tetragonal CrPt2Zn (P4/mmm, #123) was studied in SevenNet-l3i5 (machine-learned potential) (remark: doubtful: it relaxed to a cell whose proportions differ from the given one's by over 8%), where its volume equals 14.5 Å³/atom.